NaGaCr2O8 (C2/m)
functional: r²SCAN
highest phonon frequency: 1067 cm-1
highest longitudinal phonon frequency at gamma: 1067 cm-1
mean phonon frequency: 410 cm-1
Debye temperature of the mean phonon frequency: 787 K
widest phonon gap: 308 cm-1
zero point energy: 76.3 meV/atom

monoclinic ordered Cd0.5Zn0.5Se (Cm)
functional: r²SCAN+rVV10
highest phonon frequency: 239 cm-1
highest longitudinal phonon frequency at gamma: 239 cm-1
mean phonon frequency: 139 cm-1
Debye temperature of the mean phonon frequency: 267 K
widest phonon gap: 0 cm-1
zero point energy: 25.8 meV/atom

tetragonal Y2Si3O3N4 (P-42_1m)
functional: r²SCAN
highest phonon frequency: 1076 cm-1
mean phonon frequency: 495 cm-1
Debye temperature of the mean phonon frequency: 949 K
widest phonon gap: 77 cm-1
zero point energy: 92.0 meV/atom
isochoric specific heat at 298 K: 0.524 J/(g K)

monoclinic KCuGaF6 (P2_1/c)
functional: r²SCAN
highest phonon frequency: 604 cm-1
highest longitudinal phonon frequency at gamma: 604 cm-1
mean phonon frequency: 263 cm-1
Debye temperature of the mean phonon frequency: 505 K
widest phonon gap: 0 cm-1
zero point energy: 49.0 meV/atom